{"compound": "In2AlSb2As", "space_group": "Cm", "method": "DFT-HSE06", "theoretical smallest direct gap [eV]": 0.755}